compound; symmetry; theory; result
manganese ruthenium telluride (MnRuTe4); P2/m; r2SCAN; unit-cell volume (6 atoms) 151.4 Å³
CuInTe2; P3m1; PET-MAD-S 1.6 (machine-learned potential); "unit-cell volume 120.9 Å³; number of formula units Z 1"
barium hafnium lead oxide (Ba2HfPbO6); P4/mmm; MACE-MPA-0+D3(BJ) (machine-learned potential); "unit-cell volume 153.1 Å³; number of atoms in the cell 10; volume per atom 15.31 Å³"
titanium monosilicide (TiSi); Cmmm; MACE-MPA-0 (machine-learned potential); unit-cell volume (Z = 2) 57.73 Å³
Na2Mg2PAs; P4mm; r2SCAN; "unit-cell volume 131.6 Å³; number of formula units Z 1"
δ-Al3Ni2; -; PBE; unit-cell volume (Z = 1) 69.42 Å³
Pb5SSe2Te2; R3m; HSE06; "unit-cell volume (hexagonal axes) 922.9 Å³; number of atoms in the cell 30; volume per atom 30.76 Å³"
thallium hexachlorostannate (Tl2SnCl6); Fm-3m; HSEsol; "unit-cell volume (Z = 4) 973.1 Å³; volume per atom 27.03 Å³"